## Na2PbHgCl6 (R3), +0.75% uniaxial strain along [1-100]
r²SCAN results
unit-cell parameter a: 7.057 angstrom
lattice parameter c: 18.88 angstrom
theoretical density: 4.098 g/cm^3
mean NN distance: 2.715 angstrom
minimum first-shell coordination distance d<sub>min</sub> of Pb: 2.831 angstrom
longest Pb bond length in the first coordination shell: 2.972 angstrom

## In<sub>5</sub>Te<sub>2</sub>Se<sub>2</sub>S (R3m), iodine-for-sulfur substitution (I<sub>S</sub>), substitution level 1/4
r²SCAN results
unit-cell parameter a: 4.217 angstrom
lattice parameter c: 54.19 angstrom
average distance from the impurity site to the 6 nearest atoms: 3.242 angstrom
atomic volume change ΔΩ/Ω<sub>0</sub>: 3.461 %

## strontium gallium silicide (SrGaSi) (I4<sub>1</sub>md)
r²SCAN results
unit-cell parameter a: 4.393 angstrom
lattice parameter c: 14.66 angstrom
theoretical density: 4.353 g/cm^3
mean NN distance: 2.718 angstrom

## hexagonal perovskite Ba<sub>5</sub>Nb<sub>4</sub>O<sub>15</sub>
LAK results
unit-cell parameter a: 5.868 angstrom
lattice parameter c: 11.927 angstrom
measured: a = 5.788, c = 11.778 Å (5H)